| crystal | symmetry | method | result |
|---|---|---|---|
| trigonal HgZnTeSe | P3m1, No. 156 | Stillinger-Weber (force field) | unit cell volume 110.8 Å³; number of formula units Z 1; volume per atom 27.70 Å³ |
| MgHg3S4 | P-4m2 | DFT (PBEsol) | unit cell volume 197.7 Å³; number of formula units Z 1 |
| orthorhombic LaInZnTe3 | Cmcm, No. 63 | DFT (PBEsol) | conventional cell volume (Z = 4) 766.0 Å³; volume per atom 31.91 Å³ |
| fcc In | - | DFT-LDA | volume of the conventional unit cell 99.41 Å³; number of atoms in the cell 4 |